When MgIrAs (#62) is calculated with r2SCAN, the heat of formation is -0.47 eV atom⁻¹.
We ran r2SCAN on YRhZn4 (#216) and found that its heat of formation is -0.52 eV atom⁻¹.
We ran optB88-vdW on Ag3PO4 (P-43n) and found that its heat of formation is -1.18 eV atom⁻¹. Experimentally, it has a formation enthalpy of -988.31 kJ/mol.
We ran HSE06 on ZnV4GaC2 (#187) and found that its heat of formation is -0.56 eV atom⁻¹.
When BaW2TeO9 (#4) is calculated with r2SCAN, the heat of formation is -2.28 eV atom⁻¹.
When LiTlMoBr6 (#147) is calculated with r2SCAN+U+rVV10, the heat of formation is -0.96 eV atom⁻¹.
We ran MS-B86bl on Cs4Cu4Te3Se (Cm) (remark: doubtful: it includes the strain energy of another functional's geometry) and found that its heat of formation is -0.64 eV atom⁻¹.
We ran LDA on MnFe3 (#221) (remark: doubtful: it includes the strain energy of another functional's geometry) and found that its heat of formation is 0.52 eV atom⁻¹.
We ran rev-vdW-DF2 on HgBiAs (R3m) and found that its heat of formation is 0.07 eV atom⁻¹.
When Mn3Ga2Al2 (#12) is calculated with N12 (remark: doubtful: it includes the strain energy of another functional's geometry), the heat of formation is -0.21 eV atom⁻¹.
When chalcopyrite CuGaS2 (#122) is calculated with HSE06+D3, the heat of formation is -0.73 eV atom⁻¹.
When GdNiGe (#194) is calculated with PBEsol, the heat of formation is -0.78 eV atom⁻¹.